At the r2SCAN level, Li4InF7 [F-43m] shows a r2SCAN band gap without spin-orbit coupling of 6.64 eV.